DFT results

With DFT (r2SCAN), we obtain for rhombohedral Sc2AsTe (space group R3m) a total DOS at the Fermi energy calculated with SOC of 0.58 per eV per atom.
With DFT (r2SCAN), we obtain for monoclinic Y8PtZn2 (space group C2/m) an electric field gradient Vzz at Zn of -4.32 ×10²¹ V/m², an EFG asymmetry parameter η at the Zn site of 0.35, an absolute value of the nuclear quadrupole coupling constant of zinc of 12.7 MHz and a highest zero-field quadrupole resonance frequency of the Zn nuclei of 3.74 MHz.
Calculations on rhombohedral LaBiAl2O6 (space group R3) with DFT (PBEsol) yield a lowest zone-center optical phonon frequency (negative if imaginary) of 87.63 cm^-1.
With DFT (r2SCAN), we obtain for cubic Ti4ON3 (space group Pm-3m) a pressure shift rate of the highest-frequency vibrational mode of 3.5 cm-1/GPa, a Grueneisen coefficient of the highest-lying vibrational mode of 1.75, a minimum mode Grüneisen parameter γ_min (ω ≥ 50 cm-1) of 0.81 and a B of 282 GPa.
Calculations on monoclinic Ba2SrIn2As4 (space group C2/m) with DFT (PBEsol) yield a lattice parameter a of 16.48 Å, a b-axis length of 4.340 Å, a length of lattice vector c of 7.739 Å, a density of 5.647 g cm⁻³, an avg. NN distance rNN of 2.843 Å and a lattice angle β of the conventional cell of 108.7 °.
Calculations on Si on O's site in amorphous La2Si2O7 with hybrid DFT (HSE06) (remark: this method failed its lab check; a learned potential made the glass) yield a σ[ε(+2/+1)] over sites, level referenced to the VBM of 0.69 eV, a σ[ε(+1/0)] over sites, level referenced to the VBM of 0.26 eV, a σ[ε(0/-1)] over sites, level referenced to the VBM of 0.24 eV, a σ[ε(-1/-2)] over sites, level referenced to the VBM of 0.22 eV, a σ[ε(+2/0)] over sites, level referenced to the VBM of 0.40 eV and a σ[ε(0/-2)] over sites, level referenced to the VBM of 0.15 eV.
With DFT (LDA), we obtain for tetragonal CdY2GaO (space group P4/mmm) a calculated VBM–CBM gap of 0.00 eV.
Calculations on cubic WMo (space group Fd-3m) with DFT (r2SCAN) yield an unscreened plasma frequency of 7.51 eV, a r.m.s. Fermi speed of 9.00 ×10⁵ m/s and a bulk resistivity × electron mean free path of 8.47 ×10⁻¹⁶ Ω m².
With SevenNet-0 (machine-learned potential), we obtain for orthorhombic Mn14FeSn (space group Amm2) a lowest zone-center optical phonon frequency (negative if imaginary) of 66.77 cm^-1.
With hybrid DFT (HSE06), we obtain for Mg_Tb in monoclinic Cs3Tb2DyS6 (space group C2/m) (remark: 4f levels left out) a charge-state transition level (+1/-1) referenced to the VBM of 0.74 eV and a charge-state transition level (+1/-1) under the CBM of 2.25 eV.
With DFT (r2SCAN), we obtain for triclinic Tl2Ba2Mg11Sb2F34 (space group P-1) a K0 of 61 GPa.
With r²SCAN shifted to the HSE06 gap, we obtain for monoclinic cesium pentatitanate (space group C2/m) a refractive index extrapolated to infinite wavelength of 1.97, an ε∞ of 3.87, a real part of the complex refractive index at 589 nm of 2.02, a birefringence Δn at long wavelengths of 0.114, a Δn at 589 nm of 0.126 and an Abbe number Vd of 27.
Calculations on tetragonal YbRhIn5 (space group P4/mmm) with DFT (r2SCAN) yield an interband imaginary permittivity ε″ at 0.5 eV of 60, an interband imaginary permittivity ε″ at 0.75 eV of 41, an interband imaginary permittivity ε″ at 1 eV of 34, an interband imaginary permittivity ε″ at 1.25 eV of 34, an interband imaginary permittivity ε″ at 1.5 eV of 31 and an interband imaginary permittivity ε″ at 2 eV of 26.
With r²SCAN+rVV10 with HSE06 band edges, we obtain for ZnTe (100) covered by GaSb (100), fit 2 (remark: this method missed its lab check) a conduction-band offset (GaSb minus ZnTe) of -0.90 eV. In experiments on the interface of GaSb with ZnTe, the conduction band offset is 1.25 eV (in size, crystalline ZnTe on GaSb(110), photoemission).
With DFT (r2SCAN), we obtain for MgNb2Rh3 (space group P4/mmm) an average Mg Bader charge of 1.57 e, an average Nb Bader charge of 1.15 e and an average Rh Bader charge of -1.29 e.
Calculations on trigonal AgCuGeF6 (space group P-31c) with DFT (r2SCAN) yield a total magnetic moment per atom of 0.00 Bohr magnetons per atom.
With PBEsol+U, we obtain for MgZnSe2 (space group R-3m) (-2.4% biaxial strain in the (10-10) plane) a calculated VBM–CBM gap of 0.33 eV.
Calculations on MgCdZn2Se4 (space group I-42m) with hybrid DFT (HSE06) yield a calculated direct band gap of 2.43 eV.
With HISS, we obtain for Gd3ScO (space group Pm-3m) (at 1.5 GPa) (remark: not the ground state) a V/N of 24.2 A^3/atom.
Calculations on the N_P–Sn_In complex in zinc-blende indium phosphide with DFT (r2SCAN) yield a charge-state transition level (+1/0) referenced to the VBM of 1.00 eV.
Calculations on interstitial Ag in Ag3AsSe4 (space group Pmn21) (in the growth that favours it most) with r²SCAN+rVV10 with HSE06 band edges (remark: further charges may be stable) yield an E_form at the VBM (q = +1) of -0.18 eV, an E_form at the VBM (q = 0) of 0.69 eV and an E_form at the VBM (q = -1) of 1.48 eV.
With DFT (r2SCAN), we obtain for hexagonal AgZn15 (space group P-6m2) an interband imaginary permittivity ε″ at 0.5 eV of 108, an interband imaginary permittivity ε″ at 0.75 eV of 34, an interband imaginary permittivity ε″ at 1 eV of 16, an interband imaginary permittivity ε″ at 1.25 eV of 22, an interband imaginary permittivity ε″ at 1.5 eV of 54 and an interband imaginary permittivity ε″ at 2 eV of 48.
Calculations on orthorhombic Sr3SbAs (space group Pmmn) with r²SCAN+rVV10 yield an E_above_hull of 6 meV/atom, a cohesive energy Ec of 3.64 eV/atom, a density of 4.34 g cm⁻³ and a heat of formation with spin-orbit effects included of -1.301 eV/atom.
With hybrid DFT (HSE06), we obtain for bcc Si (space group Im-3m) a calculated VBM–CBM gap of 0.00 eV. In experiments on Si (Fd-3m), the band gap is 1.11 eV (300 K).